Task: estimate the DFT-r2SCAN result for Al1 Co2 Fe2 Ni1 (No. 164).
Answer: mean atomic volume 11.6 Å3/atom

Task: estimate the r2SCAN+SOC result for the (110) facet of Rh8 Ti1 (No. 139) (11.4 Å thick) (remark: doubtful: it includes the strain energy of another functional's geometry).
Answer: specific surface energy 2.41 J m-2

Q: What does DFT-r2SCAN give for Cu1 Pt6 Ta1 (No. 123)?
A: The ΔHf is -0.51 eV/atom.

Task: estimate the DFT-r2SCAN result for Ga12 La4 Rh1 (No. 229) (remark: metallic, and in good metals electrons carry most of the heat).
Answer: B/G 1.49, longitudinal wave velocity 4.52 km s⁻¹, transverse speed of sound 2.69 km s⁻¹, mean sound speed 2.98 km s⁻¹, Debye temperature θD 324 K and minimum lattice contribution to the thermal conductivity 0.73 W/(m·K)

Task: estimate the DFT-r2SCAN result for Np2 O2 Te1 (No. 139).
Answer: E above hull 0.0 meV atom⁻¹, E_coh 6.27 eV/atom, mass per unit volume 10.11 g cm⁻³ and ΔEf with SOC -2.858 eV/atom

Task: estimate the r2SCAN with spin–orbit coupling result for electrons in Ag2SnTeS2 (Imm2) (remark: The undoped crystal's own electrons and holes change the coefficient by 10 μV/K or more up to 10¹⁸ per cm³ at 600 K and up to 10¹⁹ at 900 K, and the second set's often at heavier doping and lower temperature too. Those values hang on the gap, and on giving electrons and holes the same relaxation time. r2SCAN usually makes a gap too narrow. HSE06 gives these bands a gap of 0.94 eV).
Answer: thermopower at 600 K for a doping level of 1e+18 cm⁻³ -266 μV/K, thermopower at 600 K for a doping level of 1e+19 cm⁻³ -146 μV/K and thermopower at 600 K for a doping level of 1e+20 cm⁻³ -92 μV/K

Q: What does r2SCAN+rVV10 give for a ZrN(100) (Fm-3m)/NbAs(001) (I41md) stack?
A: The minimum interfacial distance is 2.29 angstrom.

Q: What does DFT-r2SCAN give for Fe3 Pd2 (No. 123)?
A: The mass per unit volume is 9.44 g cm⁻³.